First-principles data

r2SCAN gives orthorhombic ordered Ba₁.₅Sr₀.₅Sn in Ibam an electron effective mass of 0.18 electron masses.